Simulation summary

At the DFT-r2SCAN level, LaIrPtAl2 (P4/nmm) shows a reflectance at 450 nm of 51 %, a reflectance at 550 nm of 51 %, a reflectance at 633 nm of 56 % and a reflectance at 650 nm of 56 %.
At the DFT-r2SCAN level, CaPtGaSn (C2/m) shows a reflectance at 450 nm of 51 %, a reflectance at 550 nm of 50 %, a reflectance at 633 nm of 50 % and a reflectance at 650 nm of 50 %.
According to DFT-r2SCAN, CaSc5In6 (Immm) has a reflectance at 450 nm of 55 %, a reflectance at 550 nm of 53 %, a reflectance at 633 nm of 54 % and a reflectance at 650 nm of 54 %.
According to DFT-r2SCAN, La2PtSi3 (Fmmm) has a reflectance at 450 nm of 44 %, a reflectance at 550 nm of 45 %, a reflectance at 633 nm of 47 % and a reflectance at 650 nm of 48 %.
According to DFT-r2SCAN, La3Cu2Si4 (C2/m) has a reflectance at 450 nm of 42 %, a reflectance at 550 nm of 44 %, a reflectance at 633 nm of 47 % and a reflectance at 650 nm of 48 %.
According to DFT-r2SCAN, Ca2Pd6Ge (P-3m1) has a reflectance at 450 nm of 51 %, a reflectance at 550 nm of 54 %, a reflectance at 633 nm of 56 % and a reflectance at 650 nm of 55 %.
At the DFT-r2SCAN level, CaMgNi (Pnma) shows a reflectance at 450 nm of 65 %, a reflectance at 550 nm of 66 %, a reflectance at 633 nm of 64 % and a reflectance at 650 nm of 64 %.
At the r²SCAN+rVV10 level, La4PtAsTe2 (P2/m) shows a reflectance at 450 nm of 31 %, a reflectance at 550 nm of 29 %, a reflectance at 633 nm of 24 % and a reflectance at 650 nm of 24 %.
According to DFT-r2SCAN, Ti3SnB (Pm-3m) has a reflectance at 450 nm of 52 %, a reflectance at 550 nm of 45 %, a reflectance at 633 nm of 48 % and a reflectance at 650 nm of 48 %.
According to DFT-r2SCAN, ZrRh2 (Pnma) has a reflectance at 450 nm of 52 %, a reflectance at 550 nm of 53 %, a reflectance at 633 nm of 56 % and a reflectance at 650 nm of 56 %.
According to DFT-r2SCAN, CaLaIrGe2 (C2/m) has a reflectance at 450 nm of 44 %, a reflectance at 550 nm of 45 %, a reflectance at 633 nm of 45 % and a reflectance at 650 nm of 45 %.
At the DFT-r2SCAN level, SrAu4GaAl8 (P4mm) shows a reflectance at 450 nm of 44 %, a reflectance at 550 nm of 33 %, a reflectance at 633 nm of 51 % and a reflectance at 650 nm of 56 %.
At the DFT-r2SCAN level, CaAgAu2 (P4/mmm) shows a reflectance at 450 nm of 49 %, a reflectance at 550 nm of 67 %, a reflectance at 633 nm of 70 % and a reflectance at 650 nm of 70 %.
At the DFT-r2SCAN level, ScHfCo2Al4 (Amm2) shows a reflectance at 450 nm of 54 %, a reflectance at 550 nm of 54 %, a reflectance at 633 nm of 52 % and a reflectance at 650 nm of 52 %.
At the DFT-r2SCAN level, Sc3Ag3Ge2Si (P-62m) shows a reflectance at 450 nm of 48 %, a reflectance at 550 nm of 50 %, a reflectance at 633 nm of 48 % and a reflectance at 650 nm of 48 %.
At the DFT-r2SCAN level, Sc4SeS4 (C2/m) shows a reflectance at 450 nm of 20 %, a reflectance at 550 nm of 11 %, a reflectance at 633 nm of 11 % and a reflectance at 650 nm of 11 %.
According to DFT-r2SCAN, RhZn2 (Fddd) has a reflectance at 450 nm of 48 %, a reflectance at 550 nm of 55 %, a reflectance at 633 nm of 56 % and a reflectance at 650 nm of 55 %.
According to DFT-r2SCAN, Y2PdAl3 (P63/mmc) has a reflectance at 450 nm of 46 %, a reflectance at 550 nm of 54 %, a reflectance at 633 nm of 54 % and a reflectance at 650 nm of 54 %.
According to DFT-r2SCAN, HfTaMo (Imma) has a reflectance at 450 nm of 64 %, a reflectance at 550 nm of 60 %, a reflectance at 633 nm of 59 % and a reflectance at 650 nm of 58 %.
At the DFT-r2SCAN level, Ca12Ag6Al (Im-3) shows a reflectance at 450 nm of 61 %, a reflectance at 550 nm of 67 %, a reflectance at 633 nm of 67 % and a reflectance at 650 nm of 67 %.
At the DFT-r2SCAN level, Pd4GaAl3 (R-3m) shows a reflectance at 450 nm of 30 %, a reflectance at 550 nm of 33 %, a reflectance at 633 nm of 84 % and a reflectance at 650 nm of 88 %.
At the DFT-r2SCAN level, CaCu2GaAl (P4/nmm) shows a reflectance at 450 nm of 69 %, a reflectance at 550 nm of 76 %, a reflectance at 633 nm of 77 % and a reflectance at 650 nm of 77 %.
According to DFT-r2SCAN, Ca3CuAl3Si2 (P-62m) has a reflectance at 450 nm of 54 %, a reflectance at 550 nm of 60 %, a reflectance at 633 nm of 60 % and a reflectance at 650 nm of 60 %.
At the DFT-r2SCAN level, MgRh2Al2 (P4/mbm) shows a reflectance at 450 nm of 50 %, a reflectance at 550 nm of 53 %, a reflectance at 633 nm of 56 % and a reflectance at 650 nm of 56 %.